Simulation summary

crystal	space group	case	functional	remark	result
AlB2-type YB2	P6/mmm	dilute Al solute	DFT-r2SCAN	it replaces B	enthalpy of dissolution per solute atom at saturation 1.73 eV; volume change of the host lattice 13.3 Å³ per solute atom; vacancy–solute binding energy at the most strongly binding neighbor site 0.28 eV
1T-vanadium(IV) selenide	P3̄m1	single strontium impurity atom	r2SCAN+rVV10	it replaces Se	enthalpy of dissolution per solute atom at saturation 1.66 eV; volume change of the host lattice 23.6 Å³ per solute atom
L12 scandium trialuminide	-	single bismuth impurity atom	DFT-r2SCAN	it replaces Al	enthalpy of dissolution per solute atom at saturation 1.70 eV; volume change of the host lattice 13.5 Å³ per solute atom
eta-trimanganese dinitride	-	single copper impurity atom	DFT-r2SCAN	it replaces Mn	enthalpy of dissolution per solute atom at saturation 0.81 eV; volume change of the host lattice -1.3 Å³ per solute atom
cubic Cu₂ZnZr	Fm3̄m	single tin impurity atom	DFT-r2SCAN	it replaces Zn	enthalpy of dissolution per solute atom at saturation 0.18 eV; volume change of the host lattice 6.9 Å³ per solute atom
hexagonal tungsten monocarbide	P6̄m2	single germanium impurity atom	DFT-r2SCAN	it replaces C	enthalpy of dissolution per solute atom at saturation 4.26 eV; volume change of the host lattice 11.5 Å³ per solute atom
orthorhombic molybdenum hemicarbide	-	dilute substitutional vanadium impurity at the Mo site	DFT-r2SCAN	-	enthalpy of dissolution per solute atom at saturation 0.12 eV; volume change of the host lattice -2.3 Å³ per solute atom
tetragonal diplatinum silicide (Pt₂Si)	I4/mmm	single iron impurity atom	DFT-r2SCAN	it replaces Si	enthalpy of dissolution per solute atom at saturation 0.45 eV; volume change of the host lattice 2.4 Å³ per solute atom; μ_solute 3.5 μ_B